Calculated properties

crystal & symmetry & theory & compression modulus [GPa] \\
\hline
orthorhombic Sr$_3$Co$_2$O$_5$Br$_2$ & Cmce & r²SCAN+U+rVV10 & 53 \\
ScAl5N6 & P-4m2 & PBEsol & 190 \\
orthorhombic YPd$_4$Al & Cmmm & r2SCAN & 143 \\
trigonal Ga$_4$P$_2$AsSb & P3m1 & PBEsol & 68 \\
Ca4La & R-3m & r2SCAN & 19 \\
cubic perovskite CsCdBr3 & Pm-3m & r²SCAN+rVV10 & 32 \\
rhombohedral Ti$_2$S$_3$ & R$\bar{3}$c & r2SCAN & 102 \\
hexagonal LiGeSb & P6$_3$mc & PBEsol & 28 \\
monoclinic LuNiO$_2$ & C2/m & r²SCAN+U & 134 \\
imiterite (Ag$_2$HgS$_2$) & P2$_1$/c & r2SCAN & 60 \\
tetragonal BiIn$_3$Te$_2$ & I4/mmm & r²SCAN+rVV10 & 50 \\
LaSiBO$_5$ stillwellite & P3$_1$ & r2SCAN & 149 \\